tetragonal CaCu2GeSi in I4mm, tetragonal / r2SCAN / volume per atom: 16.6 A^3/atom
monoclinic LiGeVTe3 in P2_1/m, monoclinic / r2SCAN+rVV10 / electron band mass: 10.00 m_0
TaNb2HfN4 in Pmm2 / PET-OMAD-S (machine-learned potential) / formation enthalpy: -1.43 eV/atom
HfSn2S2Se4, As_S defect in a sheet, 1-in-6 replacement / vdW-DF3-opt1 (remark: doubtful) / WF: 6.17 eV